PAt3O4 (Pbcn, #60) by r2SCAN+rVV10 → volume 24.0 Å^3/atom
molybdenite (moly disulfide) (P63/mmc, #194), P_S center by r2SCAN+rVV10 with HSE06 band edges (remark: The perfect crystal gains by a distortion that a defect or a carrier set off in another calculation, so it is probably unstable at 0 K, and these numbers are for the undistorted form) → (-/0) acceptor level above the valence band 0.09 eV, (-/0) acceptor level below the conduction band 1.35 eV
Mo3Ir(100) surface (Pm-3n, #223), top layer a half layer of Mo, then Mo2Ir by r2SCAN → Mo surface-atom displacement along the outward normal, referenced to the slab center -0.19 Å
F-43m TiCoSb(110) on P42/mnm SnO2(100) by r2SCAN+rVV10 → W_sep 2.59 J/m2, minimum distance across the interface d_min 1.82 Å, dipole potential step across the interface -1.95 eV
mercuric bromoiodide (Cmc21, #36) by r2SCAN+rVV10 → constant-volume specific heat (Cv, 298 K) 0.180 J g⁻¹ K⁻¹
BiMgF6 (P-31c, #163) by r2SCAN shifted to the HSE06 gap → theoretical absorption onset energy minus bandgap 0.27 eV, direct absorption onset at α = 10 μm⁻¹ 1.58 eV, direct-transition absorption coefficient α(589 nm) 0.00 per μm, maximum theoretical PV efficiency for a 0.5-micrometer-thick absorber (direct absorption only) 9.2 %
CaBiF5 (C2/c) by r2SCAN → electric field gradient Vzz at Ca -3.68 ×10²¹ V/m², calcium electric field gradient (EFG) asymmetry parameter 0.34, magnitude of CQ(Ca) 3.63 MHz, maximum calcium nuclear quadrupole resonance (NQR) frequency 0.770 MHz, electric field gradient Vzz at Bi 25.2 ×10²¹ V/m², bismuth electric field gradient (EFG) asymmetry parameter 0.44
Fe2H2Br7 (P1, #1) by r2SCAN+U+rVV10 → valence-band separation Ev1 − Ev2 within the VBM spin channel 0.07 eV
Ga7P3As2Sb2 (R3m, #160), +1.2% shear strain between [11-20] and [0001] by r2SCAN → wavenumber of the lowest-lying optical phonon at the Brillouin zone centre (negative if imaginary) 33.65 cm^-1
Sr3GaTi2O9 (P-3m1, #164) by r2SCAN → magnetic polarization J 0.064 T, spin polarization at EF -59 %
Sc2HfNi4Ge2Si2 (Immm) by r2SCAN → elastic constant C11 280 GPa, elastic constant C12 104 GPa, elastic constant C13 83.7 GPa, elastic constant C22 297 GPa, elastic constant C23 73.8 GPa, elastic constant C33 302 GPa
BaNi2(AsO4)2 (R-3, #148), at 600 K by r2SCAN+U → lattice thermal conductivity along the a axis within a single 100 nm grain 2.2 W/m-K, κL along b in a single 100 nm grain 2.2 W/m-K, lattice contribution to the thermal conductivity along c within one grain of size 100 nm 0.94 W/m-K
ScCu2Ga (P63/mmc) by r2SCAN → elastic constant C11 210 GPa, elastic constant C12 91.9 GPa, elastic constant C13 62.1 GPa, elastic constant C33 195 GPa, elastic constant C44 53.2 GPa
TaPt6Zn (P4/mmm, #123) by r2SCAN → color coordinate L* 81, CIELAB a* (+ red, − green) 0.00, color parameter b* -6, C*ab 6
chalcopyrite MgSnAs2, holes by r2SCAN with spin–orbit coupling (remark: The undoped crystal's own electrons and holes change the coefficient by 10 μV/K or more up to 10¹⁸ per cm³ at 900 K, and the second set's often at heavier doping and lower temperature too. Those values hang on the gap, and on giving electrons and holes the same relaxation time. r2SCAN usually makes a gap too narrow. HSE06 gives these bands a gap of 1.25 eV) → thermopower S with 1e+18 carriers/cm³ at 600 K 595 μV K⁻¹, thermopower S with 1e+19 carriers/cm³ at 600 K 400 μV K⁻¹, thermopower S with 1e+20 carriers/cm³ at 600 K 222 μV K⁻¹, thermopower S with 1e+21 carriers/cm³ at 600 K 94 μV K⁻¹
Li3CePa2Te6 (C2/m, #12) by r2SCAN+rVV10 → energy above hull (E_hull) 45 meV atom⁻¹, cohesive energy 4.33 eV per atom, mass density 6.53 g/cm³, formation energy with SOC -1.161 eV per atom